Calculated properties

crystal; symmetry; functional; orbital moment of Co for c-axis magnetisation [μ_B]; orbital moment of N for c-axis magnetisation [μ_B]; m_orb(Co) for M ∥ a [μ_B]; m_orb(N) for M ∥ a [μ_B]
CoLiN2Sr2; P42/mnm; r2SCAN + SOC; 0.060; 0.002; 0.042; 0.000